chromium selenide Cr7Se8 in No. 12 by r²SCAN => energy above hull (E_hull) 9 meV atom⁻¹, cohesion energy 3.74 eV per atom, density of states at the Fermi energy 0.36 per eV per atom, γ_bare 12.9 mJ/(mol K²), theoretical density 5.61 g/cm^3; vs experiment: density = 5.91 g/cm³ (monoclinic, X-ray density, X-ray diffraction)